Computed values

NiPtZn in Cm
functional: DFT-r2SCAN
elastic tensor component C44: 104 GPa
elastic tensor component C55: 56.2 GPa
elastic tensor component C66: 98.2 GPa
elastic tensor component C15: 32.0 GPa
elastic tensor component C25: -8.8 GPa
elastic tensor component C35: -20.7 GPa

Ba₆IrN in C2/m
functional: r²SCAN+rVV10
elastic tensor component C44: 5.7 GPa
elastic tensor component C55: 14.8 GPa
elastic tensor component C66: 6.6 GPa
elastic tensor component C15: -2.3 GPa
elastic tensor component C25: -1.0 GPa
elastic tensor component C35: 2.0 GPa

Nb4RhPt3 in P4/mmm
functional: DFT-r2SCAN
elastic tensor component C11: 445 GPa
elastic tensor component C12: 111 GPa
elastic tensor component C13: 166 GPa
elastic tensor component C33: 435 GPa
elastic tensor component C44: 142 GPa
elastic tensor component C66: 43.1 GPa

vanadium pentoxide in P2₁/c
functional: r²SCAN+rVV10
elastic tensor component C11: 102 GPa
elastic tensor component C12: 7.6 GPa
elastic tensor component C13: 8.9 GPa
elastic tensor component C22: 62.5 GPa
elastic tensor component C23: 19.1 GPa
elastic tensor component C33: 71.4 GPa

Sr₃LaMn₂W₂O₁₂ in P1
functional: r²SCAN+U
elastic tensor component C24: 7.9 GPa
elastic tensor component C25: -4.2 GPa
elastic tensor component C26: 2.8 GPa
elastic tensor component C34: 3.4 GPa
elastic tensor component C35: 2.8 GPa
elastic tensor component C36: -1.2 GPa

Hf2MnZn6 in P-3m1
functional: DFT-r2SCAN
elastic tensor component C11: 184 GPa
elastic tensor component C12: 70.6 GPa
elastic tensor component C13: 88.9 GPa
elastic tensor component C33: 141 GPa
elastic tensor component C44: 50.7 GPa
elastic tensor component C14: 21.8 GPa

NbFeP2 in Pnma
functional: DFT-r2SCAN
elastic tensor component C11: 248 GPa
elastic tensor component C12: 90.5 GPa
elastic tensor component C13: 93.2 GPa
elastic tensor component C22: 335 GPa
elastic tensor component C23: 120 GPa
elastic tensor component C33: 271 GPa

Y₆GeAs₅ in C2/m
functional: DFT-r2SCAN
elastic tensor component C44: 61.3 GPa
elastic tensor component C55: 60.4 GPa
elastic tensor component C66: 47.9 GPa
elastic tensor component C15: -20.6 GPa
elastic tensor component C25: 21.6 GPa
elastic tensor component C35: -1.0 GPa

C28H20Cl6FeN4 in P-1
functional: r²SCAN+rVV10
elastic tensor component C44: 10.8 GPa
elastic tensor component C55: 6.3 GPa
elastic tensor component C66: 5.3 GPa
elastic tensor component C14: 1.2 GPa
elastic tensor component C15: -1.4 GPa
elastic tensor component C16: 0.0 GPa

CrTeSe4 in C2/m
functional: r²SCAN+rVV10
elastic tensor component C44: 43.1 GPa
elastic tensor component C55: 27.5 GPa
elastic tensor component C66: 13.1 GPa
elastic tensor component C15: -17.7 GPa
elastic tensor component C25: -1.0 GPa
elastic tensor component C35: -29.0 GPa

FeCo₅Al₆ in Cmmm
functional: DFT-r2SCAN
elastic tensor component C44: 164 GPa
elastic tensor component C55: 164 GPa
elastic tensor component C66: 124 GPa

Mg₂ZrTaN₄ in P2/m
functional: DFT-r2SCAN
elastic tensor component C11: 481 GPa
elastic tensor component C12: 112 GPa
elastic tensor component C13: 81.5 GPa
elastic tensor component C22: 467 GPa
elastic tensor component C23: 88.7 GPa
elastic tensor component C33: 398 GPa